Simulation summary

- Sr₃Mg₇Au₄ (C2/m, No. 12): r²SCAN absorption of a small sphere in water (400 to 700 nm) 27 μm²/μm³, absorption of a small sphere in water (700 to 1350 nm) 3.4 μm²/μm³
- Y₅TiN₆ (C2/m, No. 12): r²SCAN absorption of a small sphere in water (400 to 700 nm) 9.2 μm²/μm³, absorption of a small sphere in water (700 to 1350 nm) 17 μm²/μm³
- Zn₅In (P4/mmm, No. 123): r²SCAN absorption of a small sphere in water (400 to 700 nm) 4.9 μm²/μm³, absorption of a small sphere in water (700 to 1350 nm) 0.59 μm²/μm³
- LaSc₂Cu₂Ga₂ (R3̄m, No. 166): r²SCAN absorption of a small sphere in water (400 to 700 nm) 17 μm²/μm³, absorption of a small sphere in water (700 to 1350 nm) 4.7 μm²/μm³
- Co₂FeGe (P4/mmm, No. 123): r²SCAN absorption of a small sphere in water (400 to 700 nm) 12 μm²/μm³, absorption of a small sphere in water (700 to 1350 nm) 5.7 μm²/μm³
- W₆Mo (R3̄, No. 148): r²SCAN absorption of a small sphere in water (400 to 700 nm) 10 μm²/μm³, absorption of a small sphere in water (700 to 1350 nm) 5.4 μm²/μm³
- SrMgPdZn2 (Imm2): r²SCAN absorption of a small sphere in water (400 to 700 nm) 28 μm²/μm³, absorption of a small sphere in water (700 to 1350 nm) 3.1 μm²/μm³
- RhPt₂Ag (R3̄m, No. 166): r²SCAN absorption of a small sphere in water (400 to 700 nm) 14 μm²/μm³, absorption of a small sphere in water (700 to 1350 nm) 2.3 μm²/μm³